First-principles data

formula, space group, system, theory, result
KAlF4, P21/m, -, HSE, clamped-ion dielectric permittivity ε(∞) 1.86; refractive index 1.36; Δn 0.011; R (below Eg) 0.024; electronic contribution to the polarizability 4.34 Å³ per formula unit
Ti4Mo3, C2/m, "biaxial ε∥ = +3%, (100) plane", HSE, calculated energy band gap 0.0 eV
Ca3Cu8Ga, R3m, -, r²SCAN, unscreened free-electron (Drude) plasma energy 3.53 eV; lowest of the three principal unscreened plasma energies 3.26 eV; position of the lowest plasmon resonance 10.23 eV; plasmonic FOM (−Re ε/Im ε) at 633 nm 0.65; solar absorptance at zero transmittance 32 %; visible light transmittance of a 10 nm film 32 %
Mg2AsN3, Cmc21, "V on Mg's site, in equilibrium with the phases into which the crystal would decompose", r2SCAN with HSE06 band edges, "formation energy (charge 0, Fermi level at VBM) 3.67 eV; formation energy (charge -1, Fermi level at VBM) 8.11 eV; formation energy (charge -2, Fermi level at VBM) 12.26 eV"